With HSE06 + SOC, we obtain for YMgCuP2 (P3m1) a undoped conductivity over relaxation time (a, 600 K) of 0.0062 ×10¹⁸ per Ω m s, a undoped conductivity over relaxation time (a, 900 K) of 0.14 ×10¹⁸ per Ω m s, a undoped conductivity over relaxation time (c, 600 K) of 0.0028 ×10¹⁸ per Ω m s and a undoped conductivity over relaxation time (c, 900 K) of 0.056 ×10¹⁸ per Ω m s. With HSE06+D3, we obtain for Sr5Nb4O15 (#165) (remark: of the electrons alone, at long wavelengths) a refractive index of 2.06 and a birefringence of 0.124. Calculations on ordered Hf0.5Ti0.5Ni (#11) with r2SCAN yield a states at Fermi level with spin-orbit coupling of 0.61 per eV per atom and a cohesive energy with spin-orbit coupling of 5.40 eV/atom. Calculations on InSbTe2 (#160) (at 300 K) with r²SCAN+rVV10 yield a lattice thermal conductivity within one 100 nm grain (a) of 0.69 W/(m K), a lattice thermal conductivity within one 100 nm grain (b) of 0.69 W/(m K) and a lattice thermal conductivity within one 100 nm grain (c) of 0.34 W/(m K).